DFT results

Crystal & Space group & Theory & Result \\
\hline
beta-alumina (NaAl₁₁O₁₇) & - & r2SCAN+D4 & conventional cell volume (Z = 2) 608.4 Å³; volume per atom 10.49 Å³ \\
calcium copper oxychloride (Ca₂CuO₂Cl₂) & I4/mmm & MACE-MPA-0 (machine-learned potential) & unit cell volume 237.2 Å³; number of formula units Z 2; volume per atom 16.94 Å³ \\
Sr₂BaPBi & P4/mmm & TM & conventional cell volume 199.1 Å³; number of formula units Z 1 \\
GaZn₂Au & P4/mmm & PBEsol+D3(BJ) & unit cell volume 59.79 Å³; number of atoms in the cell 4; volume per atom 14.95 Å³ \\